Formula & Space group & Method & Result \\
\hline
MoPtCo & P2$_{1}$/m & DFT (r2SCAN) & net magnetic moment μ 0.4 Bohr magnetons per atom \\
LaAu$_{2}$Ga & P6$_{3}$/mmc & DFT (r2SCAN) & E$_{f}$ -0.7 eV/atom \\
GdAu$_{2}$ & I4/mmm & DFT (r2SCAN) & ε′(633 nm) 1.2; Im(ε) at 633 nm 15 \\
ordered Hf$_{0.5}$Ti$_{0.5}$O$_{2}$ & P2$_{1}$2$_{1}$2 & DFT (r2SCAN) & atomic volume 11 Å³/atom \\
BaMg$_{5}$Bi$_{4}$ & P$\bar{3}$m1 & hybrid DFT (HSE06) & theoretical minimum vertical gap between the valence and conduction bands 0.66 eV; theoretical fundamental gap including spin–orbit effects 0.00 eV \\
Cm AlGa$_{3}$N$_{4}$(010) [wurtzite (11-20)]/I4/m XeIF$_{7}$(001) junction & - & r2SCAN+rVV10 & separation work 0.19 J/m²; minimum interfacial distance 1.92 Å; interfacial dipole energy -0.34 eV \\
Sr$_{3}$Ir$_{2}$Ga$_{9}$ & Immm & DFT (r2SCAN) & (ρλ)_max (worst transport axis) 49.0 ×10⁻¹⁶ Ω m² \\
Ba$_{2}$BiVO$_{6}$ & Cmc2$_{1}$ & r2SCAN shifted to the HSE06 gap & energy at which direct absorption first reaches 1 per micrometre 4.29 eV; theoretical onset–gap separation (E$_{onset}$ − E$_{gap}$) 0.26 eV; energy at which direct absorption first reaches 10 per micrometre 5.07 eV; coefficient of direct absorption for 589 nm light 0.00 per μm; ideal solar cell efficiency for a 0.5 μm thick absorber with direct absorption only 0.0 % \\